Computed values

1. potassium metazirconate in Pnma, temperature: 300 K: r2SCAN lattice contribution to the thermal conductivity 2.0 W/mK, lattice thermal conductivity κ_pure of isotopically pure material 2.0 W/mK, lattice thermal conductivity at a crystallite size of 100 nm 1.8 W/mK, phonon thermal diffusivity 1.0 mm²/s, ρc_v 1.96 MJ/(m³ K), heat-capacity-weighted anharmonic phonon linewidth as a percentage of frequency 4.8